Simulation summary

[r2SCAN] Sr2YBiO6 [Pn-3, #201]: energy above hull = 32 meV/atom, cohesive energy = 5.34 eV/atom, density = 6.29 g/cm³, formation energy with spin-orbit coupling = -2.591 eV/atom
[r2SCAN] Ra2ZrTiO6 [Fm-3m]: energy above hull = 9 meV/atom, cohesive energy = 6.43 eV/atom, density = 8.02 g/cm³, formation energy with spin-orbit coupling = -3.395 eV/atom
[r2SCAN] K2Na2F5 [C2/m, #12]: energy above hull = 62 meV/atom, cohesive energy = 3.50 eV/atom, density = 2.59 g/cm³
[r2SCAN+rVV10] CeOI2 [R3m, #160]: energy above hull = 30 meV/atom, cohesive energy = 4.74 eV/atom, density = 6.24 g/cm³, formation energy with spin-orbit coupling = -2.218 eV/atom
[r2SCAN] Rb2BiWO4(PO4) [Ibca, #73]: energy above hull = 0.0 meV/atom, cohesive energy = 5.17 eV/atom, density = 5.26 g/cm³, formation energy with spin-orbit coupling = -2.212 eV/atom
[r2SCAN] CaBiO2At [I4mm, #107]: energy above hull = 0.0 meV/atom, density = 7.31 g/cm³, formation energy with spin-orbit coupling = -1.775 eV/atom
[r2SCAN+rVV10] Cs2CeAc2S6 [C2/m, #12]: energy above hull = 63 meV/atom, cohesive energy = 5.03 eV/atom, density = 4.44 g/cm³, formation energy with spin-orbit coupling = -2.117 eV/atom
[r2SCAN+rVV10] Ni3P2Se8 [P-3m1, #164]: energy above hull = 121 meV/atom, cohesive energy = 3.52 eV/atom, density = 4.69 g/cm³
[r2SCAN] YHfF7 [P2_1, #4]: energy above hull = 14 meV/atom, cohesive energy = 6.09 eV/atom, density = 4.81 g/cm³, formation energy with spin-orbit coupling = -4.243 eV/atom
[r2SCAN+rVV10] C48H26S2 [C2, #5]: energy above hull = 275 meV/atom, cohesive energy = 5.58 eV/atom, density = 1.32 g/cm³
[r2SCAN] CuMnRhO6 [P-31c, #163]: energy above hull = 137 meV/atom, cohesive energy = 4.32 eV/atom, density = 6.01 g/cm³
[r2SCAN] Rb4MgCdSn2 [C2/m, #12]: energy above hull = 0.0 meV/atom, cohesive energy = 1.79 eV/atom, density = 3.50 g/cm³, formation energy with spin-orbit coupling = -0.259 eV/atom
[r2SCAN+rVV10] RbAg2Br3 [Cmcm]: energy above hull = 40 meV/atom, cohesive energy = 2.85 eV/atom, density = 4.75 g/cm³
[r2SCAN+rVV10] C7H5Cl2NS [P2_1/c, #14]: energy above hull = 305 meV/atom, cohesive energy = 4.80 eV/atom, density = 1.67 g/cm³
[r2SCAN] LiVMoO6 [Cm]: energy above hull = 11 meV/atom, cohesive energy = 5.53 eV/atom, density = 3.96 g/cm³
[r2SCAN] Y3AmS6 [P2_1/m, #11]: energy above hull = 16 meV/atom, cohesive energy = 5.53 eV/atom, density = 4.94 g/cm³, formation energy with spin-orbit coupling = -2.304 eV/atom
[r2SCAN] CsGdBeF6 [P21/m]: energy above hull = 0.0 meV/atom, cohesive energy = 5.39 eV/atom, density = 5.04 g/cm³
[r2SCAN+rVV10] NdUH2Br4 [P-6m2, #187] (remark: 4f levels left out): energy above hull = 0.0 meV/atom, density = 6.09 g/cm³, net moment without 4f moments = 0.00 μB per formula unit
[r2SCAN+U] CeMnPuO6 [P4_2nm, #102]: energy above hull = 224 meV/atom, density = 7.10 g/cm³
[r2SCAN] SrB2C2 [I4/mcm, #140]: energy above hull = 0.0 meV/atom, cohesive energy = 6.26 eV/atom, density = 3.73 g/cm³
[r2SCAN+U] K3Fe(SO4)3 [R-3]: energy above hull = 0.0 meV/atom, density = 2.72 g/cm³
[r2SCAN+U] ZnFe(CO3)2 [P-1, #2]: energy above hull = 0.0 meV/atom, density = 4.19 g/cm³
[r2SCAN+U+rVV10] MgV6O5F19 [P1, #1]: energy above hull = 48 meV/atom, density = 3.44 g/cm³
[r2SCAN+U] AcCrGeO6 [P-31c, #163]: energy above hull = 83 meV/atom, density = 6.45 g/cm³, formation energy with spin-orbit coupling = -2.438 eV/atom
[r2SCAN+rVV10] BaLaNiSe3 [Cmcm, #63]: energy above hull = 73 meV/atom, cohesive energy = 5.02 eV/atom, density = 5.81 g/cm³
[r2SCAN+U] vanadium dioxide (VO2) [P2_1/c, #14]: energy above hull = 25 meV/atom, density = 4.46 g/cm³; vs measured: VO2 (tetragonal, P42/mnm): density 4.65 g/cm³ (theoretical density)
[r2SCAN] Y2MnO2Se2 [Cmc21]: energy above hull = 58 meV/atom, cohesive energy = 5.83 eV/atom, density = 5.44 g/cm³
[r2SCAN] Cu2CdGeTe2S2 [C2]: energy above hull = 41 meV/atom, cohesive energy = 3.24 eV/atom, density = 5.48 g/cm³, formation energy with spin-orbit coupling = -0.341 eV/atom
[r2SCAN+rVV10] Tl3Bi2InSe6 [C2/m, #12]: energy above hull = 10 meV/atom, cohesive energy = 3.13 eV/atom, density = 7.85 g/cm³, formation energy with spin-orbit coupling = -0.469 eV/atom
[r2SCAN] Gd3Lu5O12 [P1, #1]: energy above hull = 9 meV/atom, cohesive energy = 7.19 eV/atom, density = 8.76 g/cm³
[r2SCAN+rVV10] GdErCl6 [C2, #5] (remark: 4f levels left out): energy above hull = 39 meV/atom, density = 3.73 g/cm³, net moment without the 4f moments of Er = 7 μB per formula unit
[r2SCAN+rVV10] LaNI [C2/m]: energy above hull = 37 meV/atom, cohesive energy = 5.07 eV/atom, density = 5.83 g/cm³, formation energy with spin-orbit coupling = -1.572 eV/atom